Sr2CuIn7 [P-4m2] was studied in DFT (r2SCAN), where its reflectance at 450 nm equals 65 %, its reflectance at 550 nm equals 58 %, its reflectance at 633 nm equals 62 % and its reflectance at 650 nm equals 62 %.
Within DFT (r2SCAN), CrNiSb2 [#164] is found to have a reflectance at 450 nm of 46 %, a reflectance at 550 nm of 50 %, a reflectance at 633 nm of 55 % and a reflectance at 650 nm of 55 %.
YMnGe [#62] was studied in DFT (r2SCAN), where its reflectance at 450 nm equals 43 %, its reflectance at 550 nm equals 47 %, its reflectance at 633 nm equals 48 % and its reflectance at 650 nm equals 48 %.
Sr4AsP2 [#122] was studied in r²SCAN+rVV10, where its reflectance at 450 nm equals 33 %, its reflectance at 550 nm equals 20 %, its reflectance at 633 nm equals 15 % and its reflectance at 650 nm equals 14 %.
Pd4Cu3Ag [#123] was studied in DFT (r2SCAN), where its reflectance at 450 nm equals 55 %, its reflectance at 550 nm equals 59 %, its reflectance at 633 nm equals 62 % and its reflectance at 650 nm equals 62 %.
Within DFT (r2SCAN), ScZrAl [#129] is found to have a reflectance at 450 nm of 49 %, a reflectance at 550 nm of 53 %, a reflectance at 633 nm of 55 % and a reflectance at 650 nm of 55 %.
Within DFT (r2SCAN), YRh2Ge [P63/mmc] is found to have a reflectance at 450 nm of 53 %, a reflectance at 550 nm of 60 %, a reflectance at 633 nm of 63 % and a reflectance at 650 nm of 64 %.
Within DFT (r2SCAN), Au4ZnGa2 [#166] is found to have a reflectance at 450 nm of 71 %, a reflectance at 550 nm of 68 %, a reflectance at 633 nm of 70 % and a reflectance at 650 nm of 71 %.
Within DFT (r2SCAN), ordered Sr0.5Ca0.5Zn [#225] is found to have a reflectance at 450 nm of 60 %, a reflectance at 550 nm of 61 %, a reflectance at 633 nm of 57 % and a reflectance at 650 nm of 55 %.
La2PdPt3Al2 [#156] was studied in DFT (r2SCAN), where its reflectance at 450 nm equals 44 %, its reflectance at 550 nm equals 39 %, its reflectance at 633 nm equals 51 % and its reflectance at 650 nm equals 53 %.
Within DFT (r2SCAN), BaMg6Zn6 [Immm] is found to have a reflectance at 450 nm of 79 %, a reflectance at 550 nm of 80 %, a reflectance at 633 nm of 79 % and a reflectance at 650 nm of 79 %.
Within DFT (r2SCAN), BaAu4In2Al [#166] is found to have a reflectance at 450 nm of 69 %, a reflectance at 550 nm of 67 %, a reflectance at 633 nm of 64 % and a reflectance at 650 nm of 65 %.
Within DFT (r2SCAN), RhPtGe2 [#26] is found to have a reflectance at 450 nm of 52 %, a reflectance at 550 nm of 51 %, a reflectance at 633 nm of 49 % and a reflectance at 650 nm of 49 %.
La3YAg4 [P4/mmm] was studied in DFT (r2SCAN), where its reflectance at 450 nm equals 46 %, its reflectance at 550 nm equals 45 %, its reflectance at 633 nm equals 52 % and its reflectance at 650 nm equals 54 %.
Within DFT (r2SCAN), Ca3Pd4Ge4 [I-43m] is found to have a reflectance at 450 nm of 44 %, a reflectance at 550 nm of 53 %, a reflectance at 633 nm of 53 % and a reflectance at 650 nm of 53 %.
CaIn5Bi2 [#55] was studied in r²SCAN+rVV10, where its reflectance at 450 nm equals 74 %, its reflectance at 550 nm equals 74 %, its reflectance at 633 nm equals 76 % and its reflectance at 650 nm equals 76 %.